| Crystal | Space group | System | Theory | Film refractive index at 193 nm | Optical constant k of the film at 193 nm |
|---|---|---|---|---|---|
| Mo₃Gd₂O₁₂ | C2/c | gap: HSE06, wavelength: 193, period: 100, width: 30, height: 90 | r²SCAN+U with the gap of HSE06, with independent particles | 2.25 | 1.11 |